| Compound | Symmetry | System | Functional | Remark | Result |
|---|---|---|---|---|---|
| Zn₂InNO₂ | Cmc2₁, #36 | - | DFT-PBEsol | - | elastic Debye temperature 373.4 K |
| BaRuTaO₆ | P312, #149 | - | r2SCAN shifted to the HSE06 gap | - | refractive index at long wavelengths 2.12; electronic permittivity 4.49; refractive index at 589 nm 2.22; birefringence at long wavelengths 0.172; birefringence at 589 nm 0.231; Abbe number 12 |
| YHf2Rh3 | P4/mmm | - | DFT-PBEsol | - | volume 17.9 Å³ per atom |
| Hf₂MnPd₉ | P4/mmm, #123 | - | DFT (r2SCAN) | - | states at the Fermi level per eV per atom of its element (Hf 5d) 0.26; states at the Fermi level per eV per atom of its element (Mn 3d) 0.17; states at the Fermi level per eV per atom of its element (Pd 4d) 0.21 |
| PdGa | Pnma, #62 | - | PET-MAD-S 1.6 (machine-learned potential) | - | lowest optical phonon at the zone centre (negative if imaginary) 84.29 cm⁻¹ |
| RbAg₂CrCl₈ | P-1, #2 | - | r2SCAN+U+rVV10 shifted to the HSE06 gap | - | computed onset above band gap 0.02 eV; onset of direct absorption at 10 per μm 1.43 eV; efficiency of an ideal solar cell 0.5 μm thick by direct absorption 32.5 % |
| HfZr₂Pd₂Cu₂As₄ | Pm, #6 | - | hybrid DFT (HSE06) | - | computed band gap 0.00 eV |
| Ba₂LaAg₅S₆ | C2/m, #12 | sulfur-site fluorine, 4i, frac. coords. 0.41 0 0.26, growth conditions minimizing the defect's E_form | r2SCAN with HSE06 band edges | - | formation energy with Fermi level in mid gap 1.48 eV |
| Rb₂LiDyBr₆ | Fm-3m, #225 | electron transport | hybrid DFT (HSE06) | - | highest power factor over relaxation time (300 K) 20 ×10¹⁰ W/(m K² s); highest power factor over relaxation time (600 K) 43 ×10¹⁰ W/(m K² s); highest power factor over relaxation time (900 K) 55 ×10¹⁰ W/(m K² s) |
| MgZnSe₂ | Pmn2₁, #31 | selenium self-interstitial | hybrid DFT (HSE06) | - | transition level above valence band (+1/0) 0.39 eV; transition level below conduction band (+1/0) 2.59 eV |
| Sn2TeSe2 | R-3m | - | r2SCAN+rVV10 | - | exfoliation energy 20.4 meV/Å²; exfoliation energy 59 meV/atom; exfoliation energy from a better stacking 20.7 meV/Å²; layer states at Fermi level 0.43 per eV per atom; layer work function 5.17 eV |
| CaMg₂(SO₄)₃ | P6₃/m, #176 | (11-20) surface plane, terminated by 2 O, with 2 O, S and 2 S beneath | DFT (r2SCAN) | - | computed gap at face 5.32 eV |
| SmZn | Pm-3m | (110) surface, ending in SmZn over SmZn | DFT (r2SCAN) | - | outer atoms move out from slab middle (Sm) 0.00 Å; outer atoms move out from slab middle (Zn) -0.18 Å |
| ZnSnAsP | I212121 | Sn on Zn's site, in the growth that favours it most | r2SCAN with HSE06 band edges | further charges may be stable | formation energy with Fermi level in mid gap 0.70 eV |
| Ag₄CaP₂ | R-3m, #166 | - | PET-OMat-S (machine-learned potential) | - | bulk modulus 69 GPa |
| interface between TiSi₂ and O-terminated diamond(111) | - | - | r2SCAN with HSE06 band edges | this method failed its lab check | electron barrier 3.72 eV; hole barrier 1.58 eV |